tetragonal RbO4I [I41/a] by PBE => conventional cell volume 494.0 Å³, number of formula units Z 4, volume per atom 20.58 Å³
NdSb [Fm-3m] by r2SCAN+rVV10 => conventional cell volume (Z = 4) 258.4 Å³
orthorhombic BaCa3Co2Na2N2 [Fmmm] by r²SCAN => conventional cell volume 830.3 Å³, number of atoms in the cell 40, volume per atom 20.76 Å³
rhombohedral ordered Sc0.5Al0.5N [R-3m] by MACE-MPA-0 (machine-learned potential) => conventional cell volume (hexagonal axes) 119.8 Å³, number of atoms in the cell 12
Sr2GaTaO6 [C2/m] by PBE => conventional cell volume (20 atoms) 253.5 Å³
AlB2-type ZrB2 [P6/mmm] by r²SCAN => conventional cell volume 30.85 Å³, number of formula units Z 1, volume per atom 10.28 Å³
trigonal scandium potassium telluride (ScKTe2) [P-3m1] by LDA => conventional cell volume (4 atoms) 120.4 Å³, volume per atom 30.09 Å³
tetragonal neodymium scandium germanide (NdScGe) [I4/mmm] by r²SCAN => conventional cell volume (12 atoms) 298.0 Å³
hexagonal gadolinium cobalt boride (GdCo3B2) [P6/mmm] by r²SCAN => conventional cell volume 64.62 Å³, number of formula units Z 1
orthorhombic copper antimonide (Cu3Sb2) [Pnma] by r2SCAN+rVV10 => conventional cell volume 345.4 Å³, number of formula units Z 4
monoclinic GaAl7P2As6 [Pm] by HSE06 => conventional cell volume 355.5 Å³, number of formula units Z 1
rhombohedral Al5P2AsSb2 [R3m] by PET-OMAD-S (machine-learned potential) => conventional cell volume (hexagonal axes) 723.8 Å³, number of formula units Z 3, volume per atom 24.13 Å³
monoclinic Sb2OSe2 [C2/m] by vdW-DF3-opt2 => conventional cell volume (Z = 4) 476.0 Å³
HfZr2CN2 [I4/mmm] by r2SCAN+D3(BJ) => conventional cell volume 145.2 Å³, number of atoms in the cell 12
Cs2KMoF6 [Fm-3m] by BEEF-vdW => conventional cell volume (Z = 4) 853.3 Å³
trigonal lead gadolinium bromide (PbGd2Br2) [P-3m1] by r2SCAN+rVV10 => conventional cell volume 160.4 Å³, number of atoms in the cell 5, volume per atom 32.08 Å³
monoclinic Mg7Si4O14(OH)2 [C2] by HSE06+D3 => conventional cell volume (58 atoms) 524.9 Å³
monoclinic HgMoO4 (mercury(II) molybdate) [C2/c] by r²SCAN => conventional cell volume (24 atoms) 330.7 Å³, volume per atom 13.78 Å³
trigonal Cs2SnCl6 (cesium hexachlorostannate) [P-3m1] by PBEsol => conventional cell volume (Z = 1) 275.5 Å³, volume per atom 30.61 Å³
tetragonal Y2NiSiS6 [P4/mmm] by r²SCAN => conventional cell volume 184.9 Å³, number of formula units Z 1, volume per atom 18.49 Å³
orthorhombic Pb2SbNbO6 [Amm2] by SevenNet-0 (machine-learned potential) => conventional cell volume (Z = 2) 336.2 Å³
tetragonal Au5InAl4 intermetallic [P4/mmm] by TM => conventional cell volume 167.8 Å³, number of formula units Z 1, volume per atom 16.77 Å³
monoclinic TiV2C2N [C2] by PET-OMAD-S (machine-learned potential) => conventional cell volume 107.6 Å³, number of formula units Z 2
Ni3Cu [I4/mmm] by MACE-MPA-0 (machine-learned potential) => conventional cell volume (Z = 4) 179.0 Å³
hexagonal CdHf5 intermetallic [P-62m] by r²SCAN => conventional cell volume (6 atoms) 131.0 Å³
monoclinic CoTeO4 [P21/c] by HSE06 => conventional cell volume 133.7 Å³, number of atoms in the cell 12
triclinic CaSi2O5 by r²SCAN => conventional cell volume (32 atoms) 330.2 Å³, volume per atom 10.32 Å³
monoclinic calcium carbide (Ca2C3) [C2/m] by HSE06 => conventional cell volume 146.0 Å³, number of formula units Z 2
tetragonal CdPb4S3Se2 [I4/mmm] by PET-OMAD-S (machine-learned potential) => conventional cell volume 516.8 Å³, number of atoms in the cell 20
cubic PtCu3Al4 intermetallic [Im-3m] by r²SCAN => conventional cell volume 212.9 Å³, number of atoms in the cell 16
monoclinic In2Ga2P3As [Cm] by r2SCAN+D3(BJ) => conventional cell volume 372.3 Å³, number of formula units Z 2
orthorhombic PrFe2SiGe [Cmcm] by PBEsol => conventional cell volume (20 atoms) 305.6 Å³, volume per atom 15.28 Å³